Calculated properties

When Sr3Zn2 intermetallic (space group P4/mbm) is calculated with r²SCAN, the g(E_F) is 0.92 per eV per atom. We ran r²SCAN+rVV10 on barium scandium silver antimonide (Ba2ScAg3Sb4) (space group P-4m2) and found that its g(E_F) is 0.45 per eV per atom. We ran r²SCAN on Fe2Ni3Al intermetallic (space group Cmmm) and found that its g(E_F) is 0.51 per eV per atom. When Ca2ScZrBi4 (space group P2/m) is calculated with r²SCAN+rVV10, the g(E_F) is 0.26 per eV per atom. We ran r²SCAN on CaNiSb (space group Pnma) and found that its g(E_F) is 0.54 per eV per atom. When Y2PdPt4Ga3 intermetallic (space group P-4m2) is calculated with r²SCAN, the g(E_F) is 0.37 per eV per atom. We ran r²SCAN on Ca3Pt8In intermetallic (space group R3m) and found that its g(E_F) is 0.45 per eV per atom. When Sc12C5O (space group C2/m) is calculated with r²SCAN, the g(E_F) is 0.46 per eV per atom. We ran r²SCAN on Sr2Ag2Sn intermetallic (space group P4/mbm) and found that its g(E_F) is 0.41 per eV per atom. When La2CuZn16 (space group R3m) is calculated with r²SCAN, the g(E_F) is 0.31 per eV per atom. We ran r²SCAN on Co3Ni12Al intermetallic (space group P4/mmm) and found that its g(E_F) is 0.87 per eV per atom. When Nb4NiGa (space group P4/mcc) is calculated with r²SCAN, the g(E_F) is 0.76 per eV per atom. When Sc4NiZnGa2 intermetallic (space group R-3m) is calculated with r²SCAN, the g(E_F) is 0.47 per eV per atom. When La4Ir3Ga intermetallic (space group Pmm2) is calculated with r²SCAN, the g(E_F) is 0.51 per eV per atom. When bismuth oxide (BiO2) (space group P4_2/mnm) is calculated with r²SCAN, the g(E_F) is 0.35 per eV per atom. We ran r²SCAN+U on Sr2MnFeO6 (space group Fm-3m) and found that its g(E_F) is 0.31 per eV per atom.